Calculations on cubic Cu₃Si₄O₁₂ (Im-3) with SevenNet-l3i5 (machine-learned potential) yield a volume of the unit cell (38 atoms) of 324.2 Å³. With r²SCAN, we obtain for tetragonal YGaO₂Se (P4mm) a volume of the unit cell of 81.75 Å³, a number of formula units Z of 1 and a volume per atom of 16.35 Å³.